Calculated properties

| Compound | Symmetry | Method | Result |
|---|---|---|---|
| CoLi2O3 | C2/c, monoclinic | r2SCAN+U | enthalpy of formation -1.7 eV/atom |
| NbWO7Cl | P-1, triclinic | r2SCAN+rVV10 | cell volume per atom 14 Å^3/atom |
| Pd2SrGe2 | I4/mmm, tetragonal | PBE | cell volume per atom 20 Å^3/atom |
| Ge, doped with 10^20.45 cm⁻³ Ga, grown at 700 °C with 10^−4 bar of hydrogen, annealed at 600 °C | - | HSE (25% exact exchange in Si, 33% in Ge) | thermal ionisation energy of the acceptor 0.00983 eV |